{"formula": "B2 CoFe", "sg": "Pm-3m", "xc": "DFT-PBE", "unit cell volume (Z = 1) [Å³]": 23.24}
{"formula": "LiOsAs", "sg": "#129", "xc": "r2SCAN+rVV10", "unit-cell volume [Å³]": 97.80, "number of atoms in the cell": 6, "volume per atom [Å³]": 16.30}
{"formula": "SrAg6Si2", "sg": "#123", "xc": "DFT (LDA)", "conventional cell volume [Å³]": 159.7, "number of formula units Z": 1, "volume per atom [Å³]": 17.74}
{"formula": "SrPt3O4", "sg": "#223", "xc": "MACE-MPA-0 (machine-learned potential)", "unit cell volume (Z = 2) [Å³]": 207.2}
{"formula": "HgPbSe2", "sg": "#156", "xc": "DFT (LDA)", "volume of the conventional unit cell (4 atoms) [Å³]": 129.2}
{"formula": "TiCuAl6", "sg": "#123", "xc": "PET-OMAD-S (machine-learned potential)", "volume of the conventional unit cell [Å³]": 120.6, "number of formula units Z": 1}
{"formula": "Ca4Mg31Al6", "sg": "#150", "xc": "DFT-r2SCAN", "unit cell volume [Å³]": 937.3, "number of atoms in the cell": 41}
{"formula": "Rb2NaRhF6", "sg": "Fm-3m", "xc": "DFT-HSE06", "conventional cell volume (40 atoms) [Å³]": 624.5, "volume per atom [Å³]": 15.61}